HSE06 run on Be2SnPbSb4 (space group I-4) finished: cell volume V (Z = 2) = 454.6 Å³
r2SCAN run on Pt2Pd3Cu (space group P4/mmm) finished: cell volume V (Z = 1) = 86.74 Å³, volume per atom = 14.46 Å³
optB88-vdW run on GeSi2O6 (space group C222) finished: cell volume V = 263.9 Å³, number of atoms in the cell = 18
PBEsol run on Cs2AgF3 (space group Immm) finished: cell volume V = 259.9 Å³, number of formula units Z = 2
PBE run on Rb2CoBi2 (space group Cmcm) finished: cell volume V (20 atoms) = 756.0 Å³
PBEsol run on CaYSe2 (space group R-3m) finished: cell volume V (hexagonal axes) = 286.2 Å³, number of formula units Z = 3
r2SCAN run on Hf2Pt9Au (space group P4/mmm) finished: cell volume V (12 atoms) = 192.1 Å³
r2SCAN run on MnBe2P2 (space group P-3m1) finished: cell volume V = 69.70 Å³, number of formula units Z = 1, volume per atom = 13.94 Å³
MS-PBEl run on TaMoSi2As2 (space group P4mm) finished: cell volume V (6 atoms) = 93.45 Å³
PBEsol run on Pt4GeSi (space group C2/m) finished: cell volume V = 190.2 Å³, number of formula units Z = 2, volume per atom = 15.85 Å³
PET-MAD (a learned potential that was trained on r2SCAN), at its own relaxed structure and not DFT's run on cubic sodium molybdate finished: cell volume V = 742.0 Å³, number of atoms in the cell = 56
r2SCAN run on In2AsBi (space group I-42d) finished: cell volume V (Z = 4) = 530.4 Å³, volume per atom = 33.15 Å³